Simulation summary

Formula; Space group; Functional; Result
BaMg9Zn2; I41/amd; r2SCAN; "Ba 5d contribution to N(EF) in states per eV per Ba atom 0.87; Zn 3d contribution to N(EF) in states per eV per Zn atom 0.004"
Ca3Pd2Sb2; Pbcm; r2SCAN; "Ca 3d contribution to N(EF) in states per eV per Ca atom 0.15; Pd 4d contribution to N(EF) in states per eV per Pd atom 0.11; Sb 5s contribution to N(EF) in states per eV per Sb atom 0.008; Sb 5p contribution to N(EF) in states per eV per Sb atom 0.15"
Ni2ScZn3; P6/mmm; r2SCAN; "Sc 3d contribution to N(EF) in states per eV per Sc atom 1.08; Ni 3d contribution to N(EF) in states per eV per Ni atom 0.48; Zn 3d contribution to N(EF) in states per eV per Zn atom 0.016"
Ti2Rh3Sn; P-3m1; r2SCAN; "Ti 3d contribution to N(EF) in states per eV per Ti atom 0.91; Rh 4d contribution to N(EF) in states per eV per Rh atom 0.61; Sn 5s contribution to N(EF) in states per eV per Sn atom 0.032; Sn 5p contribution to N(EF) in states per eV per Sn atom 0.31"
LaAu2ZnSi; I-4m2; r2SCAN; "La 5d contribution to N(EF) in states per eV per La atom 0.80; La 4f contribution to N(EF) in states per eV per La atom 0.10; Au 5d contribution to N(EF) in states per eV per Au atom 0.069; Zn 3d contribution to N(EF) in states per eV per Zn atom 0.008; Si 3p contribution to N(EF) in states per eV per Si atom 0.26"
CaSnZn; P63/mmc; r2SCAN; "Ca 3d contribution to N(EF) in states per eV per Ca atom 0.13; Zn 3d contribution to N(EF) in states per eV per Zn atom 0.002; Sn 5s contribution to N(EF) in states per eV per Sn atom 0.005; Sn 5p contribution to N(EF) in states per eV per Sn atom 0.056"
CaIn2Pd4Y; P-6m2; r2SCAN; "Ca 3d contribution to N(EF) in states per eV per Ca atom 0.32; Y 4d contribution to N(EF) in states per eV per Y atom 0.73; Pd 4d contribution to N(EF) in states per eV per Pd atom 0.19; In 5s contribution to N(EF) in states per eV per In atom 0.059; In 5p contribution to N(EF) in states per eV per In atom 0.72"
Nb2PdTa2; Fmmm; r2SCAN; "Ta 5d contribution to N(EF) in states per eV per Ta atom 1.09; Nb 4d contribution to N(EF) in states per eV per Nb atom 1.05; Pd 4d contribution to N(EF) in states per eV per Pd atom 0.31"
PdTa4W3; Pmmm; r2SCAN; "Ta 5d contribution to N(EF) in states per eV per Ta atom 0.71; W 5d contribution to N(EF) in states per eV per W atom 0.58; Pd 4d contribution to N(EF) in states per eV per Pd atom 0.57"
B2Fe2Y; P-1; r2SCAN; "Y 4d contribution to N(EF) in states per eV per Y atom 0.49; Fe 3d contribution to N(EF) in states per eV per Fe atom 0.69; B 2p contribution to N(EF) in states per eV per B atom 0.21"
MnRh9Ru2; P-1; r2SCAN; "Mn 3d contribution to N(EF) in states per eV per Mn atom 0.49; Ru 4d contribution to N(EF) in states per eV per Ru atom 1.16; Rh 4d contribution to N(EF) in states per eV per Rh atom 1.08"
AlBaPdSr; R3m; r2SCAN+rVV10; "Ba 5d contribution to N(EF) in states per eV per Ba atom 0.73; Sr 4d contribution to N(EF) in states per eV per Sr atom 0.49; Pd 4d contribution to N(EF) in states per eV per Pd atom 0.17; Al 3p contribution to N(EF) in states per eV per Al atom 0.73"
Au6La; C2/c; r2SCAN; "La 5d contribution to N(EF) in states per eV per La atom 0.75; La 4f contribution to N(EF) in states per eV per La atom 0.090; Au 5d contribution to N(EF) in states per eV per Au atom 0.074"
CoNiTi4; P4/mcc; r2SCAN; "Ti 3d contribution to N(EF) in states per eV per Ti atom 1.28; Co 3d contribution to N(EF) in states per eV per Co atom 0.64; Ni 3d contribution to N(EF) in states per eV per Ni atom 0.32"
La4Ni2Zn3; P2/m; r2SCAN; "La 5d contribution to N(EF) in states per eV per La atom 0.96; La 4f contribution to N(EF) in states per eV per La atom 0.12; Ni 3d contribution to N(EF) in states per eV per Ni atom 0.29; Zn 3d contribution to N(EF) in states per eV per Zn atom 0.010"
Ho3Tl5; Cmcm; r2SCAN; "Ho 5d contribution to N(EF) in states per eV per Ho atom 0.70; Tl 6s contribution to N(EF) in states per eV per Tl atom 0.037; Tl 6p contribution to N(EF) in states per eV per Tl atom 0.28"